Calculated properties

Task: estimate the DFT (r2SCAN) result for hexagonal YPt4In4 in #194.
Answer: vib. entropy (50 K) 59.4 J/(mol K), vib. entropy (100 K) 160.2 J/(mol K), vib. entropy (200 K) 297.0 J/(mol K), vib. entropy (298 K) 382.5 J/(mol K), vib. entropy (600 K) 537.3 J/(mol K) and vib. entropy (1000 K) 651.6 J/(mol K)